DFT results

tetragonal Sc$_2$Ca$_2$Sb$_2$O [I4/mmm]; r²SCAN; absolute value of eQV_zz/h at the scandium nucleus: 18.1 MHz; highest pure quadrupole resonance frequency of scandium: 3.64 MHz; main component V$_{zz}$ of the EFG tensor at Sb: 3.16 ×10²¹ V/m²; electric field gradient asymmetry η at the antimony nucleus: 0.14; absolute value of eQV_zz/h at the antimony nucleus: 41.4 MHz; highest pure quadrupole resonance frequency of antimony: 12.4 MHz
tetragonal Mg-Zr-Ga compound MgZr$_2$Ga [P4/mmm]; r²SCAN; absolute value of eQV_zz/h at the zirconium nucleus: 16.3 MHz; highest pure quadrupole resonance frequency of zirconium: 4.77 MHz; main component V$_{zz}$ of the EFG tensor at Ga: -4.10 ×10²¹ V/m²; electric field gradient asymmetry η at the gallium nucleus: 0.00; absolute value of eQV_zz/h at the gallium nucleus: 17.0 MHz; highest pure quadrupole resonance frequency of gallium: 8.49 MHz
CsNiFe2Cl8 [C2/m]; r2SCAN+U+rVV10; absolute value of eQV_zz/h at the nickel nucleus: 6.19 MHz; highest pure quadrupole resonance frequency of nickel: 3.12 MHz; main component V$_{zz}$ of the EFG tensor at Fe: 10.6 ×10²¹ V/m²; electric field gradient asymmetry η at the iron nucleus: 0.39
Rb2KBiBr6 [P21/c]; r2SCAN+rVV10; absolute value of eQV_zz/h at the potassium nucleus: 0.903 MHz; highest pure quadrupole resonance frequency of potassium: 0.456 MHz; main component V$_{zz}$ of the EFG tensor at Bi: 3.23 ×10²¹ V/m²; electric field gradient asymmetry η at the bismuth nucleus: 0.47; absolute value of eQV_zz/h at the bismuth nucleus: 33.0 MHz; highest pure quadrupole resonance frequency of bismuth: 5.40 MHz